formula  symmetry  system  functional  remark  result
chalcopyrite AgInSe2  I-42d, #122  electron transport  r2SCAN + spin-orbit coupling  The undoped crystal's own electrons and holes change the coefficient by 10 μV/K or more up to 10¹⁸ per cm³ at 600 K and up to 10¹⁸ at 900 K, and the second set's often at heavier doping and lower temperature too. Those values hang on the gap, and on giving electrons and holes the same relaxation time. r2SCAN usually makes a gap too narrow. HSE06 gives these bands a gap of 0.90 eV  Seebeck coefficient (1e+18 cm⁻³ doping, 300 K) -164 uV/K; Seebeck coefficient (1e+19 cm⁻³ doping, 300 K) -55 uV/K
Ba3SrTe2O9  P-3m1, #164  -  r²SCAN  -  shear modulus of elasticity 54.8 GPa; elastic modulus 140 GPa; Poisson's ratio σ 0.28; density 6.19 g/cm^3; bulk modulus (K) 103 GPa; elastic anisotropy index Aᵁ 0.63
TiO2-II  -  Si on the Ti site (Si_Ti)  r2SCAN with HSE06 band edges  -  zero-phonon line (ZPL) for electron capture at q = +1 3.43 eV; lattice relaxation energy for electron capture by the +1 charge state 1.01 eV; average phonon energy ⟨ħω⟩ for electron trapping at a defect of charge +1 60 meV; lower-bound Huang-Rhys factor for capture of an electron by the defect with charge +1 16.8; classical barrier for nonradiative electron capture in the +1 charge state 1.44 eV; free-to-bound emission peak (radiative electron capture, initial q = +1) 2.42 eV
Li4RaN2  I41/amd  -  r²SCAN  -  CBM effective mass 0.27 m0
Y-Rh-Zn compound Y5Rh6Zn  Immm, #71  -  r²SCAN  -  interband part of Im ε(ω) at a photon energy of 0.5 eV 97; interband part of Im ε(ω) at a photon energy of 0.75 eV 60; interband part of Im ε(ω) at a photon energy of 1 eV 39; interband part of Im ε(ω) at a photon energy of 1.25 eV 27; interband part of Im ε(ω) at a photon energy of 1.5 eV 18; interband part of Im ε(ω) at a photon energy of 2 eV 12
KC4O3SF9  P-1, #2  -  r2SCAN+rVV10  -  C–F nearest-neighbor distance 1.33 Å; O–S nearest-neighbor distance 1.44 Å; K–O nearest-neighbor distance 2.65 Å
YSi4B18C  C2/m, #12  -  r²SCAN  -  hull distance 2 meV/atom; crystal binding energy relative to isolated atoms 6.14 eV/atom; density 2.90 g/cm^3
YMoN2 (yttrium molybdenum nitride)  Pnma, #62  -  r²SCAN  -  avg. Bader vol. (Y) 11.8 Å3; avg. Bader vol. (Mo) 12.8 Å3; avg. Bader vol. (N) 11.7 Å3
Na3ZnMn2FeSc3O10  Cm, #8  -  r²SCAN  -  maximum on-site magnetic moment 3.80 μ_B; magnetic polarization J 0.00 T; magnetic energy difference ΔE = E_other − EFM (lowest-energy other order) -218 meV per magnetic atom
Ba2YO4 (barium yttrium oxide)  I4/mmm, #139  -  r²SCAN  -  magnetic moment per atom 0.14 μB per atom
Hf3GeO8  P-43m  Nb on Hf's site  r2SCAN with HSE06 band edges  -  ZPL energy for hole capture by the 0 charge state 3.27 eV; Franck–Condon shift for hole capture at charge 0 0.71 eV; average phonon energy for hole capture in charge state 0 79 meV; Huang–Rhys factor (lower bound) for hole capture in the 0 charge state 9.1; classical hole capture barrier (q = 0) 2.29 eV; photoluminescence peak energy for radiative recombination of a valence-band hole with the defect in charge state 0 2.55 eV
Co2MnSe4  Fd-3m  -  r²SCAN  -  zz component of the Co electric-field-gradient tensor in its principal axis system -1.71 ×10²¹ V/m²; (Vxx − Vyy)/Vzz at the Co site 0.00; abs(CQ) for Co 17.4 MHz; highest-frequency Co NQR line 3.72 MHz; zz component of the Mn electric-field-gradient tensor in its principal axis system 0.00 ×10²¹ V/m²; zz component of the Se electric-field-gradient tensor in its principal axis system -1.23 ×10²¹ V/m²
Sc-Ti-Rh compound Sc4TiRh5  P4/mmm, #123  -  r²SCAN  -  real part of the dielectric function at 633 nm -3.3; Im(ε) at 633 nm 12
Ca-Pb compound CaPb  P4/mmm, #123  (101) slab, 11.2 Å thick film  GGA-PBEsol  doubtful  electronic DOS in a window of about ±0.2 eV centered on the Fermi energy 0.586 states/eV per atom
EuMnFeCmO6  F-43m, #216  -  r2SCAN+U  -  DOS(EF) (with SOC) 0.47 per eV per atom
Zn2TeSe  Cm, #8  at T = 600 K  r2SCAN+rVV10  -  lattice thermal conductivity κL of an individual 100 nm crystallite along the a axis 2.7 W m⁻¹ K⁻¹; lattice thermal conductivity along the b axis within a single 100 nm grain 3.2 W m⁻¹ K⁻¹; lattice thermal conductivity along the c axis within a single 100 nm grain 2.9 W m⁻¹ K⁻¹